Simulation summary

Hf2RuZn in #123 by r²SCAN → V/N 17 Å^3/atom
ScZrTaO6 in #102 by r²SCAN → band center of the strongest IR absorption 269 cm⁻¹, integrated molar absorption coefficient of the strongest IR band 4710 km/mol, total infrared absorption intensity 14040 km/mol, ωLO,max 804 cm⁻¹